Simulation summary

C3H6Cl6Si3 in No. 2, at 0.5 GPa by r²SCAN+D3(BJ) => longest distance from Si to its first shell of neighbours 2.066 Å, change in volume -4.938 %
HP1-silicon disulfide, -3.6% axial strain in the [001] direction by HSE06+D3 => longest distance from Si to its first shell of neighbours 2.133 Å, mean transverse strain 1.217 %
YPdGeSi in No. 63 by r2SCAN => longest distance from Si to its first shell of neighbours 2.425 Å